Simulation summary

BaF$_2$Fe$_2$O$_7$P$_2$ in Pmmn, No. 59
functional: r²SCAN+U shifted to the HSE06 gap
long-wavelength limit of the optical refractive index n$_∞$: 1.65
optical dielectric constant: 2.72
index of refraction at 589 nm: 1.67
static electronic birefringence: 0.023
birefringence (λ = 589 nm): 0.025
reciprocal dispersive power: 61

a-In$_{0.1}$Ge$_{0.21}$Sb$_{0.29}$Se$_{0.4}$
functional: r²SCAN with HSE06's shift
remark: a learned potential made the glass; this method failed a lab check: Tauc gap, between like materials
calculated optical gap E$_{opt}$ from Tauc extrapolation: 0.452 eV

BeMgMo$_2$N$_4$ in R3m, No. 160
functional: r2SCAN
heat of formation: -0.94 eV atom⁻¹

Ba2PaN3 in C2/m
functional: r²SCAN shifted to the HSE06 gap
refractive index at 589 nm in a direction 35° from the a axis: 2.94
refractive index along the b axis at 589 nm: 2.97
refractive index at 17° from [001] at a wavelength of 589 nm: 3.10